Simulation summary

crystal  space group  functional  fractional change in magnetic moment per fractional change in volume  bulk modulus [GPa]
Sn4Sc3Ca2  #14  r2SCAN meta-GGA  0.42  59.7
RhCoS4  #14  r2SCAN meta-GGA  0.15  125